compound & space group & functional & remark & result \\
\hline
arsenic triselenide & P$\bar{3}$m1 & HSE06+D3 & - & unit cell volume 116.2 Å³; number of formula units Z 1 \\
PtPdMnO$_6$ & P312 & rev-vdW-DF2 & - & unit cell volume (9 atoms) 102.1 Å³ \\
Ag4Ir3Re(SO4)8 & P-1 & DFT (r2SCAN) & - & unit cell volume (Z = 1) 608.2 Å³ \\
Ru3NiAl4 & Cmmm & DFT (PBEsol) & - & unit cell volume (16 atoms) 205.8 Å³ \\
Pt$_2$Hf$_2$VS$_{10}$ & P$\bar{3}$m1 & MACE-MPA-0+D3(BJ) (machine-learned potential) & - & unit cell volume (15 atoms) 286.9 Å³ \\
ReO3 & Pm-3m & DFT (r2SCAN) & - & unit cell volume (8 atoms) 105.2 Å³; volume per atom 13.15 Å³ \\
CuAg$_2$Mo & I4/mmm & optB86b-vdW & - & unit cell volume 123.2 Å³; number of atoms in the cell 8 \\
MoWS$_2$Te$_2$ & P$\bar{6}$m2 & DFT (LDA) & - & unit cell volume 120.7 Å³; number of formula units Z 1 \\
Sr2CaPt4Sn3 & P-4m2 & DFT (r2SCAN) & - & unit cell volume 239.0 Å³; number of atoms in the cell 10; volume per atom 23.90 Å³ \\
W$_4$Ta$_5$ & P$\bar{3}$m1 & DFT (PBEsol) & - & unit cell volume 150.0 Å³; number of atoms in the cell 9 \\
Ni$_3$CsAs$_3$ & P6$_3$/m & r2SCAN+rVV10 & - & unit cell volume (Z = 2) 309.5 Å³ \\
Ag$_3$Ta$_3$O$_{12}$B$_2$ & P$\bar{6}$2m & DFT (r2SCAN) & - & unit cell volume 251.4 Å³; number of formula units Z 1 \\
SrKSb & P6$_3$/mmc & hybrid DFT (HSE06) & - & unit cell volume (Z = 2) 212.6 Å³; volume per atom 35.43 Å³ \\
Zr$_2$Hf$_3$N$_5$ & C2/m & DFT (PBE) & - & unit cell volume 237.7 Å³; number of formula units Z 2 \\
AgNaF$_6$ & R$\bar{3}$ & DFT (r2SCAN) & doubtful: two programs disagree under PBEsol & unit cell volume (hexagonal axes, Z = 3) 332.8 Å³ \\
ScReOs2B2 & P-62m & DFT (r2SCAN) & - & unit cell volume 215.3 Å³; number of formula units Z 3 \\
LiKTe & P4/nmm & r2SCAN+rVV10 & - & unit cell volume 177.2 Å³; number of atoms in the cell 6 \\
phosphorus trifluoride & Ama2 & optB88-vdW & - & unit cell volume 271.7 Å³; number of atoms in the cell 16 \\
BiNaSeS & I4$_1$md & DFT (LDA) & - & unit cell volume (16 atoms) 378.2 Å³ \\
HfTiCo2W2 & Imm2 & PET-OMat-S (machine-learned potential) & - & unit cell volume 184.7 Å³; number of formula units Z 2; volume per atom 15.39 Å³ \\
Cu$_4$Bi$_5$S$_{10}$ & C2/m & DFT (r2SCAN) & - & unit cell volume 837.1 Å³; number of atoms in the cell 38 \\
Ga$_2$In$_2$Sb$_3$F$_3$ & R3 & PET-MAD-S 1.6 (machine-learned potential) & - & unit cell volume (hexagonal axes, 30 atoms) 682.3 Å³ \\
Al$_4$CuCo$_2$ & R$\bar{3}$m & DFT (PBEsol) & - & unit cell volume (hexagonal axes, Z = 3) 271.5 Å³ \\
Ni$_4$CoFe$_2$ & Imm2 & DFT (PBEsol) & - & unit cell volume 148.7 Å³; number of atoms in the cell 14 \\
VAlGe$_2$ & R3m & DFT (LDA) & - & unit cell volume (hexagonal axes, Z = 3) 209.2 Å³ \\
Ga$_5$Pd & P$\bar{6}$2m & BEEF-vdW & - & unit cell volume (6 atoms) 107.8 Å³; volume per atom 17.97 Å³ \\
Co$_2$K$_2$F$_9$ & P3m1 & r2SCAN+U & - & unit cell volume 186.2 Å³; number of formula units Z 1 \\
NbNi3 & R-3m & PET-OMat-S (machine-learned potential) & - & unit cell volume (hexagonal axes, 36 atoms) 447.1 Å³ \\
NbZr$_2$Hf$_2$O$_{10}$ & R$\bar{3}$m & DFT (PBEsol) & - & unit cell volume (hexagonal axes, 45 atoms) 478.4 Å³ \\
ZnCSe3 & R-3c & MACE-MPA-0+D3(BJ) (machine-learned potential) & - & unit cell volume (hexagonal axes) 611.5 Å³; number of atoms in the cell 30 \\
YAgSnPbS4 & P2/m & MACE-MPA-0 (machine-learned potential) & - & unit cell volume (Z = 1) 191.4 Å³ \\
ZrHfN$_2$ & P4mm & DFT (PBEsol) & - & unit cell volume 138.8 Å³; number of formula units Z 3; volume per atom 11.56 Å³ \\